According to r²SCAN+U+rVV10, NaAgMnBr₆ [P312, No. 149] has a hull distance of 80 meV/atom and a ρ_calc of 4.37 g/cm³.
According to r2SCAN, CrPaO₅ [C2, No. 5] has a hull distance of 146 meV/atom, an atomization energy per atom of 6.17 eV atom⁻¹, a ρ_calc of 6.74 g/cm³ and a DFT+SOC formation energy of -2.752 eV atom⁻¹.
At the r2SCAN level, RbVO₂(IO₃)₂ [P1̄, No. 2] shows a hull distance of 0.0 meV/atom, an atomization energy per atom of 3.78 eV atom⁻¹, a ρ_calc of 4.37 g/cm³ and a DFT+SOC formation energy of -1.212 eV atom⁻¹.
According to r²SCAN+rVV10, C₁₇H₁₉IrOS [P1̄, No. 2] has a hull distance of 151 meV/atom, an atomization energy per atom of 4.94 eV atom⁻¹, a ρ_calc of 2.12 g/cm³ and a DFT+SOC formation energy of -0.092 eV atom⁻¹.
At the r2SCAN level, Pb₃Zr₂TiO₉ [P3m1, No. 156] shows a hull distance of 36 meV/atom, an atomization energy per atom of 5.98 eV atom⁻¹, a ρ_calc of 7.92 g/cm³ and a DFT+SOC formation energy of -2.579 eV atom⁻¹.
According to r2SCAN, Na₂BaSi₄ [Ima2, No. 46] has a hull distance of 0.0 meV/atom, an atomization energy per atom of 3.51 eV atom⁻¹ and a ρ_calc of 2.67 g/cm³.
At the r²SCAN+rVV10 level, TlHoSe₂ [R3̄m, No. 166] (remark: 4f levels left out) shows a hull distance of 0.0 meV/atom, a ρ_calc of 7.78 g/cm³ and a DFT+SOC formation energy of -1.571 eV atom⁻¹. In experiments on TlHoSe2 (monoclinic), the density is 7.4 g/cm³ (X-ray).
At the r2SCAN level, KLaRhO3 [C2/m] shows a hull distance of 50 meV/atom, an atomization energy per atom of 5.30 eV atom⁻¹ and a ρ_calc of 5.70 g/cm³.